Simulation summary

When NbMo4Si3 (space group I4/mcm) is calculated with r2SCAN, the unit-cell volume (Z = 4) is 465.0 Å³.
When PbHgS₂ (space group P3m1) is calculated with PET-MAD-S 1.6 (machine-learned potential), the unit-cell volume is 107.5 Å³ and the number of atoms in the cell is 4.
We ran PBE on YCuAsH (space group P3m1) and found that its unit-cell volume (Z = 1) is 59.72 Å³ and its volume per atom is 14.93 Å³.
When BaCdO₂ (space group Pnma) is calculated with PBEsol, the unit-cell volume is 265.4 Å³ and the number of atoms in the cell is 16.
When Fe₃CoSi₄ (space group R3) is calculated with PET-OMat-S (machine-learned potential), the unit-cell volume (hexagonal axes, Z = 3) is 263.4 Å³ and the volume per atom is 10.97 Å³.
We ran EAM (force field) on ZrAu₃ (space group Pmmn) (remark: doubtful: it relaxed to a cell whose proportions differ from the given one's by over 8%) and found that its unit-cell volume (Z = 2) is 153.8 Å³ and its volume per atom is 19.22 Å³.
We ran HSEsol on Zr₃MoRu₂Si₃ (space group Amm2) and found that its unit-cell volume (Z = 2) is 280.4 Å³.
When InAuNiSn (space group P3m1) is calculated with LDA, the unit-cell volume (4 atoms) is 74.78 Å³.
When SrPtP (space group P63/mmc) is calculated with PBEsol, the unit-cell volume is 128.9 Å³ and the number of formula units Z is 2.
When B20 NiSi (space group P2₁3) is calculated with PET-OMat-S (machine-learned potential), the unit-cell volume is 91.42 Å³ and the number of atoms in the cell is 8.
We ran r²SCAN+rVV10 on CoTeI (space group Pmmn) and found that its unit-cell volume (Z = 2) is 157.5 Å³.
When CsCu3Se2 (space group P-3m1) is calculated with PBE, the unit-cell volume is 185.9 Å³ and the number of formula units Z is 1.